First-principles data

LiBeAs (P4/nmm) was studied in PBEsol (remark: doubtful), where its wavenumber of the lowest-lying optical phonon at the Brillouin zone centre (negative if imaginary) equals 113.3 cm-1 and its αc at 300 K equals 22.32 ppm/°C.
Within PBEsol, TiSiO4 (I-4m2) is found to have a wavenumber of the lowest-lying optical phonon at the Brillouin zone centre (negative if imaginary) of 247.2 cm-1, a mean clamped-ion dielectric constant of 5.022, a κl,avg (300 K) of 23.55 W/m·K, a phonon thermal conductivity perpendicular to the c-axis at 300 K of 23.95 W/m·K, a phonon thermal conductivity along the c-axis at 300 K of 22.73 W/m·K and a mean κ_lat of the monoisotopic crystal at T = 300 K of 23.70 W/m·K.